Calculations on orthorhombic FeCu4Se2S2 [Fmm2, orthorhombic] with MACE-MPA-0 (machine-learned potential) yield a unit cell volume of 658.9 Å³, a number of atoms in the cell of 36 and a volume per atom of 18.30 Å³.
With GGA-PBE, we obtain for LaPdBiSb [P4/nmm] a volume of the conventional unit cell (8 atoms) of 216.5 Å³.
With MACE-MPA-0 (machine-learned potential), we obtain for monoclinic Zr2N2O [C2/m, monoclinic] a cell volume of 377.5 Å³ and a number of formula units Z of 6.
With GGA-PBEsol, we obtain for rhombohedral In3B2AsSb4 [R3m, rhombohedral] a unit cell volume (hexagonal axes) of 786.1 Å³ and a number of atoms in the cell of 30.
Calculations on rhombohedral SnTe2 (tin ditelluride) [R-3m, rhombohedral] with r2SCAN+D3(BJ) yield a unit-cell volume (hexagonal axes) of 286.7 Å³, a number of atoms in the cell of 9 and a volume per atom of 31.86 Å³.
With r²SCAN, we obtain for rock-salt zirconium(III) nitride [Fm-3m, cubic] a unit cell volume of 96.58 Å³, a number of atoms in the cell of 8 and a volume per atom of 12.07 Å³.
Calculations on NiAs-type MgTe [P63/mmc] with r²SCAN yield a unit-cell volume of 105.3 Å³, a number of atoms in the cell of 4 and a volume per atom of 26.32 Å³.
Calculations on rhombohedral In5As4Sb [R3m, rhombohedral] with HSE yield a cell volume V (hexagonal axes, 30 atoms) of 893.3 Å³.
Calculations on tetragonal MnCuCd2 [P4/mmm, tetragonal] with GGA-PBEsol yield a unit cell volume (Z = 1) of 63.59 Å³.
With PET-OMAD-S (machine-learned potential), we obtain for 4H-barium ruthenium trioxide a unit cell volume (20 atoms) of 264.8 Å³.
Calculations on tetragonal Zr4RhPd [I422, tetragonal] with r²SCAN yield a unit-cell volume of 239.2 Å³, a number of atoms in the cell of 12 and a volume per atom of 19.93 Å³.
With SevenNet-0 (machine-learned potential), we obtain for hexagonal Hf3Ru3GeSi2 [P-62m, hexagonal] a cell volume of 144.8 Å³ and a number of formula units Z of 1.